AuCr3O8 (C2/m, monoclinic)
functional: DFT-HSE06
calculated Eg: 2.21 eV

V2Ni5Ir2 (P-1, triclinic)
functional: DFT-r2SCAN
ε1 at 633 nm: -0.96
optical dielectric constant (imaginary part, 633 nm): 42

SnSe (Pnma)
functional: strained cells' stresses (r²SCAN+rVV10)
longitudinal (P-wave) modulus fed into AMSET: 57 GPa

chalcopyrite ZnGeP2, P_Zn center
functional: r²SCAN with HSE06 band edges
ZPL energy for hole capture by the 0 charge state: 1.11 eV
reorganization energy for hole capture by the q = 0 defect: 0.39 eV
mean phonon energy ħω for hole capture at q = 0: 26 meV
S (Huang–Rhys, lower bound) for h⁺ capture at q = 0: 15.1
ΔEb (classical, nonradiative hole capture, q = 0): 0.34 eV
luminescence band maximum for radiative capture of a hole by the defect with charge 0: 0.72 eV

Ba3Bi2Se6 (0 1 0) (C2/m, monoclinic), Ba3Bi2Se6-terminated, with Ba3Bi2Se6 beneath
functional: r²SCAN+rVV10
surface energy γ: 0.60 J m-2

SnGeSb (P-3m1, trigonal)
functional: rev-vdW-DF2
calculated Eg: 0.00 eV

LaIrNi (P-6m2, hexagonal)
functional: rSCAN
remark: doubtful: the average over energy may be far from the value at the Fermi level itself, and can even change the other way
DOS within ~0.2 eV of EF: 0.592 states/eV per atom

orthorhombic Fe2Mo3O12
functional: r²SCAN+U
calculated Eg: 2.95 eV